{"compound": "tetragonal Cs₂HfCl₅F", "space_group": "I4mm", "method": "HSE06", "theoretical least direct gap [eV]": 5.55, "theoretical band gap with spin-orbit coupling [eV]": 5.52, "theoretical least direct gap with spin-orbit coupling [eV]": 5.52}
{"compound": "Ag2CdSiTe4", "space_group": "Pc", "method": "HSE06", "theoretical band gap [eV]": 1.6}